Calculated properties

Au2Pd3Ti3 (space group #123)
functional: r2SCAN
energy above hull (E_hull): 40 meV atom⁻¹
cohesive energy: 4.72 eV per atom
electronic DOS g(EF): 0.71 per eV per atom
bare electronic specific heat coefficient γ: 13.36 mJ/(mol K²)
density: 11.14 g/cm3
SOC-corrected formation energy: -0.586 eV per atom

Ti3CoAu (space group Cmcm)
functional: r2SCAN
energy above hull (E_hull): 92 meV atom⁻¹
cohesive energy: 4.76 eV per atom
electronic DOS g(EF): 0.70 per eV per atom
bare electronic specific heat coefficient γ: 8.25 mJ/(mol K²)
density: 8.55 g/cm3
SOC-corrected formation energy: -0.343 eV per atom

AgAuMgZr (space group #216)
functional: PBEsol
lowest ω_opt(Γ) (< 0 if imaginary): 84.53 1/cm
direction-averaged CLTE at 300 K: 11.77 10⁻⁶/K
thermodynamic Grüneisen parameter γth at 300 K: 1.903
Cp(300 K): 98.52 J/(mol K)
entropy (298.15 K): 161.08 J/(mol K)

GdI2LaSi2 (space group #156)
functional: r²SCAN+rVV10
energy above hull (E_hull): 9 meV atom⁻¹
cohesive energy: 4.73 eV per atom
electronic DOS g(EF): 0.30 per eV per atom
bare electronic specific heat coefficient γ: 4.26 mJ/(mol K²)
density: 5.76 g/cm3
SOC-corrected formation energy: -1.209 eV per atom

Ag2Ba2Ca (space group #127)
functional: r2SCAN
energy above hull (E_hull): 14 meV atom⁻¹
cohesive energy: 2.60 eV per atom
electronic DOS g(EF): 0.65 per eV per atom
bare electronic specific heat coefficient γ: 7.60 mJ/(mol K²)
density: 4.79 g/cm3

IrSe4Y5 (space group #139)
functional: r2SCAN
energy above hull (E_hull): 67 meV atom⁻¹
cohesive energy: 5.57 eV per atom
electronic DOS g(EF): 0.45 per eV per atom
bare electronic specific heat coefficient γ: 10.5 mJ/(mol K²)
density: 6.58 g/cm3
SOC-corrected formation energy: -1.775 eV per atom

Ca3Mn2V3O12 (space group Ia-3d)
functional: r²SCAN+U
energy above hull (E_hull): 0.0 meV atom⁻¹
electronic DOS g(EF): 0.30 per eV per atom
bare electronic specific heat coefficient γ: 14.0 mJ/(mol K²)
density: 3.89 g/cm3

Mo8Nb2W (space group #12)
functional: r2SCAN
energy above hull (E_hull): 16 meV atom⁻¹
cohesive energy: 6.05 eV per atom
electronic DOS g(EF): 0.48 per eV per atom
bare electronic specific heat coefficient γ: 12.4 mJ/(mol K²)
density: 10.71 g/cm3
SOC-corrected formation energy: -0.055 eV per atom

Ga4MgNi5 (space group #123)
functional: r2SCAN
energy above hull (E_hull): 47 meV atom⁻¹
cohesive energy: 3.97 eV per atom
electronic DOS g(EF): 0.48 per eV per atom
bare electronic specific heat coefficient γ: 11.3 mJ/(mol K²)
density: 8.04 g/cm3

TlBa3US6 (space group R-3c)
functional: r²SCAN+rVV10
heat capacity at constant volume (50 K): 110 J/(mol K)
heat capacity at constant volume (100 K): 191 J/(mol K)
heat capacity at constant volume (200 K): 246 J/(mol K)
heat capacity at constant volume (298 K): 261 J/(mol K)
heat capacity at constant volume (600 K): 271 J/(mol K)
heat capacity at constant volume (1000 K): 273 J/(mol K)

Mg4Pd5Ti (space group #123)
functional: r2SCAN
energy above hull (E_hull): 4 meV atom⁻¹
cohesive energy: 3.88 eV per atom
electronic DOS g(EF): 0.41 per eV per atom
bare electronic specific heat coefficient γ: 9.6 mJ/(mol K²)
density: 7.17 g/cm3

Sr3Cu2O5 (space group Cmmm)
functional: PBEsol+DMFT
electronic specific-heat coefficient γ: 9.16 mJ/(mol K²)

Br6CsRe (space group #15)
functional: r²SCAN+rVV10
energy above hull (E_hull): 12 meV atom⁻¹
cohesive energy: 3.05 eV per atom
electronic DOS g(EF): 0.48 per eV per atom
bare electronic specific heat coefficient γ: 8.96 mJ/(mol K²)
density: 5.34 g/cm3
SOC-corrected formation energy: -0.836 eV per atom

AlAuTi (space group #107)
functional: PBEsol+DMFT
electronic specific-heat coefficient γ: 4.473 mJ/(mol K²)

Au2SSr6 (space group #58)
functional: r2SCAN
energy above hull (E_hull): 68 meV atom⁻¹
cohesive energy: 3.16 eV per atom
electronic DOS g(EF): 0.50 per eV per atom
bare electronic specific heat coefficient γ: 10.71 mJ/(mol K²)
density: 4.34 g/cm3
SOC-corrected formation energy: -0.881 eV per atom

AlNi4V (space group #12)
functional: r2SCAN
energy above hull (E_hull): 66 meV atom⁻¹
cohesive energy: 4.79 eV per atom
electronic DOS g(EF): 0.71 per eV per atom
bare electronic specific heat coefficient γ: 10.02 mJ/(mol K²)
density: 7.73 g/cm3